First-principles data

- GaSc3Y2N6 in C2/m, zirconium-on-scandium substitution (site 1 of 2), with 8.33% zirconium: r²SCAN+SOC computed largest energy gap near the Fermi level 0.776 eV, computed E_LUMO − E_HOMO 0.000 eV
- RbIn(CO3)2 in R-3: r²SCAN volume per atom 14.1 Å³/atom